DFT results

r2SCAN with HSE06 band edges predicts that C substituting for As in CuMgAs (P4/nmm) has a (0/-1) acceptor level above the valence band of 0.01 eV and a (0/-1) acceptor level below the conduction band of 0.22 eV.

r2SCAN with HSE06 band edges gives interstitial Ba in SrBa2O3 (Immm) (remark: further charges may be stable) a (+2/+1) double donor level above the valence band of 3.53 eV, a (+2/+1) double donor level below the conduction band of 0.02 eV, a (+1/0) donor level above the valence band of 3.54 eV and a (+1/0) donor level below the conduction band of 0.00 eV.

HSE06 hybrid DFT gives interstitial H in Mg5CdS6 (C2/m) a (+1/-1) transition level above the valence band of 2.53 eV and a (+1/-1) transition level below the conduction band of 0.53 eV.

PBE0 predicts that Li on Al's site next to Y on Al's site in wurtzite AlN (P63mc) (remark: the host may rearrange around Li_Al–Y_Al(+1)) has a (+1/-1) transition level above the valence band of 1.50 eV.

HSE06 hybrid DFT gives Sb on Sn's site in Ca2TiSnSi2O10 (P-1) a (+1/0) donor level above the valence band of 4.07 eV, a (+1/0) donor level below the conduction band of 0.98 eV, a (0/-1) acceptor level above the valence band of 4.87 eV and a (0/-1) acceptor level below the conduction band of 0.18 eV.

r2SCAN with HSE06 band edges gives interstitial Zn in Zn4KP3 (R-3m) (remark: further charges may be stable) a (+2/0) transition level above the valence band of 0.68 eV and a (+2/0) transition level below the conduction band of 0.52 eV.

r2SCAN+rVV10 with HSE06 band edges gives F on O's site in As2SO6 (P21212) (site 4c at 0.09 0.24 0.87) (remark: further charges may be stable) a (+1/-1) transition level above the valence band of 3.05 eV and a (+1/-1) transition level below the conduction band of 2.74 eV.

r2SCAN with HSE06 band edges gives O in an interstitial position in beta-silicon nitride (P6_3/m) a (-1/-2) double acceptor level above the valence band of 2.59 eV and a (-1/-2) double acceptor level below the conduction band of 3.18 eV.